Calculated properties

Crystal & Symmetry & System & Method & Result \\
\hline
Sr2GeSe4 & Ama2 & Sb_Ge, under the most favorable growth conditions for the defect & r2SCAN+rVV10 with HSE06 band edges & defect formation energy at mid-gap 0.90 eV \\
IrRh5 & P4/mmm & - & rSCAN & E_f -0.01 eV per atom \\